Calculated properties

crystal  space group  functional  result
BaCuS₃Y  Cmcm  DFT-r2SCAN  band edge's slope at 300 K (valence edge at a fixed lattice) 0.17 meV/K; band edge's zero point shift (valence edge at a fixed lattice) 64 meV; band edge's shift at 300 K (valence edge at a fixed lattice) 94 meV
C  Fd-3m  DFT-r2SCAN  band edge's slope at 300 K (conduction edge at a fixed lattice) -0.06 meV/K; band edge's zero point shift (conduction edge at a fixed lattice) -200 meV; band edge's shift at 300 K (conduction edge at a fixed lattice) -206 meV